Computed values

With r²SCAN with HSE06 band edges, we obtain for an oxygen-for-carbon substitution (O_C) in 3C-SiC (remark: further charges may be stable) a (+2/+1) thermodynamic transition level above the valence band edge of 1.93 eV and a (+2/+1) thermodynamic transition level below the conduction band edge of 0.30 eV.
Calculations on a copper monovacancy (V_Cu) in stannite Cu₂CdSnS₄ with HSE yield a (0/−1) thermodynamic transition level above the valence band edge of 0.06 eV and a (0/−1) thermodynamic transition level below the conduction band edge of 1.12 eV.
With HSE, we obtain for a silicon monovacancy (V_Si) in wollastonite (CaSiO₃) in P1̄ (2i position, fractional coordinates 0.23, 0.55, 0.32) (remark: further charges may be stable) a (+2/+1) thermodynamic transition level above the valence band edge of 1.22 eV, a (+2/+1) thermodynamic transition level below the conduction band edge of 5.45 eV, a (+1/0) thermodynamic transition level above the valence band edge of 1.66 eV, a (+1/0) thermodynamic transition level below the conduction band edge of 5.00 eV, a (0/−1) thermodynamic transition level above the valence band edge of 1.94 eV and a (0/−1) thermodynamic transition level below the conduction band edge of 4.72 eV.
Calculations on a vanadium-for-niobium substitution in Ba₂GaNbO₆ in Fm3̄m with r²SCAN with HSE06 band edges (remark: further charges may be stable) yield a (0/−1) thermodynamic transition level above the valence band edge of 2.91 eV and a (0/−1) thermodynamic transition level below the conduction band edge of 1.90 eV.
Calculations on a native fluorine interstitial (Fᵢ) in BaSiF₆ in R3̄m with HSE yield a (+1/0) thermodynamic transition level above the valence band edge of 0.84 eV, a (+1/0) thermodynamic transition level below the conduction band edge of 9.32 eV, a (0/−1) thermodynamic transition level above the valence band edge of 3.43 eV and a (0/−1) thermodynamic transition level below the conduction band edge of 6.73 eV.
With HSE, we obtain for the phosphorus–vacancy complex (P_Si–V_Si) in zinc-blende SiGe (ordered mixed crystal) (remark: P_Si–v_Si(-1) can rearrange into a lower defect; P_Si–v_Si(-2) can rearrange into a lower defect; P_Si–v_Si can rearrange into a lower defect) a (−1/−2) thermodynamic transition level above the valence band edge of 0.82 eV and a (−1/−2) thermodynamic transition level below the conduction band edge of 0.28 eV.
With r²SCAN+rVV10 with HSE06 band edges, we obtain for an indium antisite on the selenium site (In_Se) in SrIn₂Se₄ in Fddd (Wyckoff position 32h (0.02, 0.25, 0.59)) (remark: further charges may be stable) a (+3/+1) thermodynamic transition level above the valence band edge of 0.66 eV, a (+3/+1) thermodynamic transition level below the conduction band edge of 1.89 eV, a (+1/0) thermodynamic transition level below the conduction band edge of 0.77 eV, a (0/−1) thermodynamic transition level above the valence band edge of 2.07 eV and a (0/−1) thermodynamic transition level below the conduction band edge of 0.48 eV.
Calculations on a silver monovacancy (V_Ag) in AgCd₂AlO₄ in I4̄2m with DD-RSH-CAM (remark: further charges may be stable) yield a (0/−1) thermodynamic transition level above the valence band edge of 1.23 eV and a (0/−1) thermodynamic transition level below the conduction band edge of 1.22 eV.
Calculations on a selenium monovacancy (V_Se) in BaB₂Se₆ in Cmce (16g (0.21, 0.19, 0.59)) with r²SCAN with HSE06 band edges (remark: further charges may be stable) yield a (+1/0) thermodynamic transition level above the valence band edge of 0.29 eV and a (+1/0) thermodynamic transition level below the conduction band edge of 2.42 eV.
With HSE, we obtain for an oxygen-for-antimony substitution (O_Sb) in Al₂BiSb in I4̄2d a (+1/−1) thermodynamic transition level above the valence band edge of 0.54 eV and a (+1/−1) thermodynamic transition level below the conduction band edge of 0.72 eV.
Calculations on Sr on Ag's site in Ag2Al2SeS3 in C2 with HSE yield a (+1/0) thermodynamic transition level above the valence band edge of 2.86 eV and a (+1/0) thermodynamic transition level below the conduction band edge of 0.05 eV.
With HSE, we obtain for an iodine monovacancy (V_I) in laurionite-type Ba(OH)I a (+1/0) thermodynamic transition level above the valence band edge of 4.03 eV, a (+1/0) thermodynamic transition level below the conduction band edge of 1.25 eV, a (0/−1) thermodynamic transition level above the valence band edge of 4.84 eV and a (0/−1) thermodynamic transition level below the conduction band edge of 0.43 eV.
Calculations on a platinum monovacancy (V_Pt) in double perovskite La₂MgPtO₆ with r²SCAN with HSE06 band edges (remark: further charges may be stable) yield a (0/−3) thermodynamic transition level above the valence band edge of 0.67 eV, a (0/−3) thermodynamic transition level below the conduction band edge of 3.23 eV, a (−3/−4) thermodynamic transition level above the valence band edge of 1.09 eV and a (−3/−4) thermodynamic transition level below the conduction band edge of 2.81 eV.
Calculations on the lanthanum–nitrogen complex (La_Zr–N_O) in monoclinic ZrO₂ with PBE0 yield a (+3/+1) thermodynamic transition level above the valence band edge of 2.00 eV, a (+1/0) thermodynamic transition level above the valence band edge of 2.43 eV and a (0/−2) thermodynamic transition level above the valence band edge of 2.67 eV.
With r²SCAN with HSE06 band edges, we obtain for interstitial Ag in Ag6SiO4(SeO4) in I41/amd a (+1/0) thermodynamic transition level above the valence band edge of 0.65 eV and a (+1/0) thermodynamic transition level below the conduction band edge of 0.16 eV.
Calculations on the lanthanum–scandium complex (La_Hf–Sc_Hf) in m-HfO₂ with PBE0 (remark: the host may rearrange around La_Hf–Sc_Hf(0)) yield a (0/−2) thermodynamic transition level above the valence band edge of 1.72 eV.
Calculations on F on Te's site in Cd4TeSe3 in P-43m with DD-RSH-CAM (remark: further charges may be stable) yield a (+1/0) thermodynamic transition level above the valence band edge of 1.83 eV and a (+1/0) thermodynamic transition level below the conduction band edge of 0.01 eV.
Calculations on an aluminum-for-zinc substitution (Al_Zn) in Cu₂ZnSiTe₃S in Cm with HSE yield a (+1/0) thermodynamic transition level above the valence band edge of 1.08 eV and a (+1/0) thermodynamic transition level below the conduction band edge of 0.02 eV.
Calculations on the lanthanum–scandium complex (La_Zr–Sc_Hf) in HfZrO₄ in Pc (ordered mixed crystal) with r²SCAN (remark: the host may rearrange around La_Zr–Sc_Hf(+2); the host may rearrange around La_Zr–Sc_Hf(+1)) yield a (+2/+1) thermodynamic transition level above the valence band edge of -0.21 eV.
Experimentally, Ga2O3 (β, C2/m) has a defect level above the valence band of 1.1 eV (single crystal, for Mg, acceptor (0/-), level assumed equal to activation energy, resistivity activation energy) and a defect level above the valence band of 1.05 eV (for Mg, acceptor, peak specific to Mg doping, approximate, PICTS). Calculations on a magnesium-for-gallium substitution (Mg_Ga) in monoclinic Ga₂O₃ with HSE yield a (+1/0) thermodynamic transition level above the valence band edge of 0.39 eV, a (+1/0) thermodynamic transition level below the conduction band edge of 3.79 eV, a (0/−1) thermodynamic transition level above the valence band edge of 0.79 eV and a (0/−1) thermodynamic transition level below the conduction band edge of 3.40 eV.
With HSE, we obtain for a nickel-for-zinc substitution (Ni_Zn) in CdZnSe₂ in P4̄m2 a (0/−1) thermodynamic transition level above the valence band edge of 1.79 eV and a (0/−1) thermodynamic transition level below the conduction band edge of 0.05 eV.
With HSE, we obtain for an antimony antisite on the indium site (Sb_In) in InAlSb₂ in I4̄2d (remark: further charges may be stable) a (+2/+1) thermodynamic transition level above the valence band edge of 0.37 eV, a (+2/+1) thermodynamic transition level below the conduction band edge of 0.96 eV, a (+1/0) thermodynamic transition level above the valence band edge of 0.75 eV and a (+1/0) thermodynamic transition level below the conduction band edge of 0.58 eV.
With HSE, we obtain for an oxygen monovacancy (V_O) in La₂SiO₅ in C2/c (Wyckoff 4e, x = 0, y = 0.25, z = 0.25) (remark: further charges may be stable) a (+2/+1) thermodynamic transition level above the valence band edge of 3.63 eV, a (+2/+1) thermodynamic transition level below the conduction band edge of 1.93 eV, a (+1/0) thermodynamic transition level above the valence band edge of 3.71 eV and a (+1/0) thermodynamic transition level below the conduction band edge of 1.85 eV.
Calculations on Mg on Sb's site in stibnite Sb2S3 in Pnma (site 4c at 0.03 0.25 0.17) with HSE yield a (+1/−1) thermodynamic transition level above the valence band edge of 0.63 eV and a (+1/−1) thermodynamic transition level below the conduction band edge of 1.21 eV.
With r²SCAN with HSE06 band edges, we obtain for a sodium-for-barium substitution (Na_Ba) in witherite (BaCO₃) in Pnma (remark: further charges may be stable) a (0/−1) thermodynamic transition level above the valence band edge of 1.77 eV and a (0/−1) thermodynamic transition level below the conduction band edge of 4.50 eV.
Calculations on a rhodium-for-aluminum substitution (Rh_Al) in corundum (Al₂O₃) with r²SCAN with HSE06 band edges (remark: further charges may be stable) yield a (0/−1) thermodynamic transition level above the valence band edge of 5.58 eV, a (0/−1) thermodynamic transition level below the conduction band edge of 2.51 eV, a (−1/−2) thermodynamic transition level above the valence band edge of 6.34 eV, a (−1/−2) thermodynamic transition level below the conduction band edge of 1.75 eV, a (−2/−4) thermodynamic transition level above the valence band edge of 7.80 eV and a (−2/−4) thermodynamic transition level below the conduction band edge of 0.29 eV.
With r²SCAN with HSE06 band edges, we obtain for Se on As's site in Hf2RhIrAs2 in Pm (site 1b at 0.12 0.5 0.88) a (+1/0) thermodynamic transition level above the valence band edge of 0.56 eV and a (+1/0) thermodynamic transition level below the conduction band edge of 0.00 eV.
With HSE, we obtain for a magnesium-for-indium substitution (Mg_In) in CuIn₂PS₂ in I4̄m2 a (0/−1) thermodynamic transition level above the valence band edge of 0.05 eV and a (0/−1) thermodynamic transition level below the conduction band edge of 0.93 eV.
With r²SCAN with HSE06 band edges, we obtain for a manganese-for-zirconium substitution (Mn_Zr) in ZrP₂O₇ in Pnnm (remark: further charges may be stable; The perfect crystal gains by a distortion that a defect or a carrier set off in another calculation, so it is probably unstable at 0 K, and these numbers are for the undistorted form) a (0/−1) thermodynamic transition level above the valence band edge of 2.29 eV, a (0/−1) thermodynamic transition level below the conduction band edge of 3.78 eV, a (−1/−2) thermodynamic transition level above the valence band edge of 3.50 eV and a (−1/−2) thermodynamic transition level below the conduction band edge of 2.57 eV.
Calculations on a mercury antisite on the indium site (Hg_In) in Cu₂HgIn₂S₅ in Cm (2a (0.79, 0, 0.81)) with r²SCAN with HSE06 band edges yield a (0/−1) thermodynamic transition level above the valence band edge of 0.03 eV and a (0/−1) thermodynamic transition level below the conduction band edge of 0.72 eV.
Calculations on a barium monovacancy (V_Ba) in Ba₂BiInSe₅ in Cmc2₁ (4a (0, 0.13, 0.37)) with HSE (remark: further charges may be stable) yield a (+2/0) thermodynamic transition level above the valence band edge of 0.60 eV, a (+2/0) thermodynamic transition level below the conduction band edge of 1.18 eV, a (0/−2) thermodynamic transition level above the valence band edge of 0.60 eV and a (0/−2) thermodynamic transition level below the conduction band edge of 1.18 eV.
Calculations on a sulfur-for-oxygen substitution (S_O) in α-V₂O₅ (Wyckoff 4e, x = 0.25, y = 0.1, z = 0.49) with r²SCAN+rVV10 with HSE06 band edges (remark: further charges may be stable) yield a (+4/+2) thermodynamic transition level above the valence band edge of 2.17 eV, a (+2/0) thermodynamic transition level above the valence band edge of 2.33 eV and a (+2/0) thermodynamic transition level below the conduction band edge of 0.93 eV.